Calculated properties

1. amorphous silicon-carbon-nitrogen (23 at.% Si, 49 at.% C and 28 at.% N, mass density 2.348 g cm⁻³): r2SCAN+rVV10 (remark: a learned potential made the glass) Young's modulus 188.864 GPa, mean coordination 3.140, mean bond length 1.634 Å, formation energy -0.053 eV/atom, pressure -4.439 GPa